Task: estimate the r²SCAN result for triclinic GaPSeS<sub>3</sub> [P1, no. 1] (at 600 K).
Answer: phonon thermal conductivity in the a direction inside one 100 nm grain 1.6 W/(m·K), lattice thermal conductivity κ<sub>L</sub> of an individual 100 nm crystallite along the b axis 1.7 W/(m·K) and grain-interior phonon thermal conductivity parallel to c at 100 nm grain size 1.9 W/(m·K)

Task: estimate the r2SCAN with hybrid band edges result for the amorphous Nb<sub>0.7</sub>Pr<sub>0.3</sub>O<sub>1.6</sub>N<sub>0.4</sub>/GaN interface (remark: a learned potential made the glass; 4f levels left out).
Answer: valence band offset (hole barrier) 0.007 eV

Task: estimate the r2SCAN+rVV10 result for monoclinic La<sub>6</sub>Sb<sub>2</sub>Te<sub>3</sub>S [C2/m, no. 12].
Answer: EFG V<sub>zz</sub> (Sb) 1.57 ×10²¹ V/m², EFG asymmetry parameter η at the Sb site 0.46, Sb quadrupolar coupling constant C<sub>Q</sub> (absolute value) 20.7 MHz, Sb NQR frequency ν<sub>NQR</sub> (highest line) 5.97 MHz, EFG V<sub>zz</sub> (S) -1.35 ×10²¹ V/m² and EFG asymmetry parameter η at the S site 0.13

Q: What does PET-MAD-S 1.6 (machine-learned potential) give for monoclinic PbSn<sub>2</sub>Si [C2, no. 5]?
A: The frequency of the lowest Γ-point optical mode (negative values denote imaginary frequencies) is 34.85 cm^-1.

Q: What does r2SCAN+rVV10 give for monoclinic NpScBa<sub>2</sub>S<sub>6</sub> [P2<sub>1</sub>/c, no. 14]?
A: The EFG V<sub>zz</sub> (Ba) is -3.79 ×10²¹ V/m², the EFG asymmetry parameter η at the Ba site is 0.91, the Ba quadrupolar coupling constant C<sub>Q</sub> (absolute value) is 21.6 MHz, the Ba NQR frequency ν<sub>NQR</sub> (highest line) is 12.2 MHz, the EFG V<sub>zz</sub> (Sc) is -0.40 ×10²¹ V/m² and the EFG asymmetry parameter η at the Sc site is 0.05.

Task: estimate the HSE06+SOC result for electrons as charge carriers in monoclinic TaScSr<sub>2</sub>S<sub>6</sub> [P2<sub>1</sub>/c, no. 14].
Answer: thermoelectric power (TEP) at 900 K with doping of 1e+18 per cubic centimetre -698 uV/K, thermoelectric power (TEP) at 900 K with doping of 1e+19 per cubic centimetre -500 uV/K, thermoelectric power (TEP) at 900 K with doping of 1e+20 per cubic centimetre -304 uV/K and thermoelectric power (TEP) at 900 K with doping of 1e+21 per cubic centimetre -119 uV/K

Task: estimate the r2SCAN+rVV10 result for orthorhombic AlInN<sub>2</sub>(100) [wurtzite (11-20)] covered by monoclinic V<sub>2</sub>Se<sub>9</sub>(110).
Answer: ideal work of separation 1.07 J/m2, minimum distance across the interface d<sub>min</sub> 1.71 angstrom and interface dipole potential 0.850 eV

Task: estimate the r²SCAN result for monoclinic ordered Na<sub>0.2</sub>Li<sub>0.8</sub>Cl [C2/m, no. 12].
Answer: number of 3p electrons per chlorine atom in filled states 5.8 and occupied Cl 3p band center relative to the valence band maximum -1.15 eV

Q: What does r²SCAN give for orthorhombic SnIn<sub>2</sub>Se [Pmn2<sub>1</sub>, no. 31]?
A: The electronic DOS in a window of about ±0.2 eV centered on the Fermi energy is 0.096 states/eV per atom.

Q: What does r²SCAN give for rhombohedral Pt<sub>19</sub>Sr<sub>5</sub> [R-3m, no. 166]?
A: The number of 5d electrons per platinum atom in filled states is 9.1 and the centroid of the occupied Pt 5d PDOS (E<sub>F</sub> = 0) is -3.13 eV.

Q: What does r²SCAN give for tetragonal Cu<sub>2</sub>PtPd<sub>6</sub> [P4<sub>2</sub>/mnm, no. 136]?
A: The Fermi-level density of states g(E<sub>F</sub>) in the presence of SOC is 1.06 per eV per atom.

Q: What does r2SCAN+rVV10 give for CaFe2O4-type SrY<sub>2</sub>O<sub>4</sub>(001) covered by cubic SrTiO<sub>3</sub>(110)?
A: The ideal work of separation is 1.93 J/m2, the minimum distance across the interface d<sub>min</sub> is 1.91 angstrom and the interface dipole potential is 0.807 eV.